Simulation summary

| formula | theory | remark | minimum thermal conductivity κ_min at room temperature from the Cahill model [W m-1 K-1] | high-temperature limit of the Cahill-Pohl minimum thermal conductivity [W m-1 K-1] | speed of sound (longitudinal) [km s⁻¹] | transverse sound speed cT [km s⁻¹] |
|---|---|---|---|---|---|---|
| amorphous Si48N47H5 at 2.860 g/cm³ | r²SCAN+rVV10 | a learned potential made the glass | 1.5 | 2.3 | 9.64 | 5.60 |
| amorphous Hf77Al15Zr8 oxynitride with 22% N | r²SCAN+rVV10 | a learned potential made the glass | 0.98 | 1.1 | 5.20 | 2.70 |
| melt-quenched amorphous Si0.58Al0.42O1.13N0.44 | r²SCAN+rVV10 | a learned potential made the glass | 1.4 | 1.8 | 7.79 | 4.43 |
| melt-quenched amorphous N27Si73 (2.443 g/cm3) | r²SCAN+rVV10 | a learned potential made the glass | 1.2 | 1.5 | 8.17 | 4.81 |